When holes in the valence band of Ca2PdF6 (Cmce) is calculated with HSE06 + spin-orbit coupling (remark: The holes are so heavy that they may hop rather than move in bands, which the calculation assumes), the Seebeck coefficient at 600 K and a carrier concentration of 1e+18 cm⁻³ is 822 uV/K, the Seebeck coefficient at 600 K and a carrier concentration of 1e+19 cm⁻³ is 623 uV/K, the Seebeck coefficient at 600 K and a carrier concentration of 1e+20 cm⁻³ is 424 uV/K and the Seebeck coefficient at 600 K and a carrier concentration of 1e+21 cm⁻³ is 222 uV/K. We ran r2SCAN + spin-orbit coupling on holes in HgCdTe2 (Cm) (remark: The undoped crystal's own electrons and holes change the coefficient by 10 μV/K or more up to 10¹⁸ per cm³ at 300 K, up to 10¹⁹ at 600 K and up to 10¹⁹ at 900 K, and the second set's often at heavier doping and lower temperature too. Those values, of which some even have their sign reversed, hang on the gap, and on giving electrons and holes the same relaxation time. r2SCAN usually makes a gap too narrow. HSE06 gives these bands a gap of 0.46 eV) and found that its Seebeck coefficient at 600 K and a carrier concentration of 1e+18 cm⁻³ is -60 uV/K, its Seebeck coefficient at 600 K and a carrier concentration of 1e+19 cm⁻³ is 234 uV/K, its Seebeck coefficient at 600 K and a carrier concentration of 1e+20 cm⁻³ is 164 uV/K and its Seebeck coefficient at 600 K and a carrier concentration of 1e+21 cm⁻³ is 54 uV/K.